According to DFT-LDA, SnFe5 (Cmmm, No. 65) has a magnetic moment of 1.9 Bohr magnetons per atom.